formula	symmetry	case	method	remark	photon energy at which the absorption coefficient reaches 1 μm⁻¹ [eV]
BGGSe (BaGa2GeSe6)	P1	gap: HSE06, wavelength: 589, thickness: 500	r2SCAN with independent particles and HSE06's gap, where absorption reaches 1 per μm	-	2.97
ZrNbO3N	P21/c	gap: G0W0, wavelength: 589, thickness: 500	r2SCAN with independent particles and G0W0's gap, where absorption reaches 1 per μm	by direct transitions alone, 0.06 eV above the indirect gap	3.17